Simulation summary

Compound, Space group, Method, Remark, Result
hcp indium, "P63/mmc, hexagonal", SevenNet-l3i5 (machine-learned potential), doubtful: it relaxed to a cell whose proportions differ from the given one's by over 8%, volume of the conventional unit cell 55.51 Å³; number of atoms in the cell 2
Cd2SnGeP4, "I-4, tetragonal", PBEsol, -, conventional cell volume 377.0 Å³; number of formula units Z 2; volume per atom 23.56 Å³
aluminum tantalate (AlTaO4), "P-4m2, tetragonal", r2SCAN, -, volume of the conventional unit cell 59.00 Å³; number of atoms in the cell 6
Sr2BiH, "P4/nmm, tetragonal", r2SCAN, -, cell volume (Z = 2) 226.2 Å³; volume per atom 28.27 Å³
SeS7, "P1, triclinic", MACE-MPA-0+D3(BJ) (machine-learned potential), -, volume of the conventional unit cell (Z = 1) 218.7 Å³
Ta4Co7Rh, P-1, PBEsol, -, cell volume V (12 atoms) 152.1 Å³
NaInAs, "C2/m, monoclinic", HSE06, -, conventional cell volume (12 atoms) 324.5 Å³; volume per atom 27.05 Å³
cadmium germanium nitride (CdGeN2), "I-42d, tetragonal", HSE06, -, volume of the conventional unit cell 207.9 Å³; number of formula units Z 4; volume per atom 12.99 Å³
arsenic (As), "Pm-3m, cubic", r2SCAN+rVV10, -, unit-cell volume (1 atom) 19.66 Å³
Tc5ZnGa3Si6, "P-1, triclinic", r2SCAN, -, unit cell volume (30 atoms) 398.1 Å³
half-Heusler yttrium platinum bismuthide, -, LDA, -, volume of the unit cell (Z = 4) 289.2 Å³; volume per atom 24.10 Å³
Ba3In3Ga, "C2/m, monoclinic", r2SCAN, -, volume of the conventional unit cell 1018 Å³; number of formula units Z 4
La2BrCl2, "C2/m, monoclinic", r2SCAN, -, conventional cell volume 646.4 Å³; number of atoms in the cell 20
Y2AsPO6, "R3m, rhombohedral", HSE06, -, "volume of the unit cell (hexagonal axes, Z = 3) 514.6 Å³"
anatase titanium dioxide, -, SevenNet-l3i5+D3(BJ) (machine-learned potential), -, volume of the unit cell 138.1 Å³; number of formula units Z 4
V6MoFe, P4/mmm, r2SCAN, -, volume of the conventional unit cell 104.3 Å³; number of atoms in the cell 8